Simulation summary

SbAsO4 (space group P2_1/m) / the Bethe-Salpeter equation (on r2SCAN's bands) / total oscillator strength of the lowest bright exciton: 5.09 per nm³ / ΔE_ST: 438.1 meV / lowest bright exciton oscillator strength for optimally polarised light: 15.3 per nm³ / E_b^BSE (lowest singlet exciton): 0.726 eV / energy of the first bright exciton relative to the lowest singlet exciton: 0.000 meV
TiMoO2(PO4)2 (space group P4/n) / r2SCAN+rVV10 / cell volume per atom: 11 Å³/atom
InAl3N4 (indium aluminum nitride) (space group Cm), neutral Al vacancy (V(Al)) (site 1 of 3), 32-atom host supercell / HSE06 / calculated energy gap between occupied and unoccupied states: 0.801 eV / total magnetization of the cell: 3 μ_B / maximum spin magnetic moment on a single atom: 0.531 μ_B
Hf2AsTe4Br (space group Pm) / rev-vdW-DF2 / mass density: 7.73 g cm⁻³ / electronic DOS g(E_F): 0.272 per eV per atom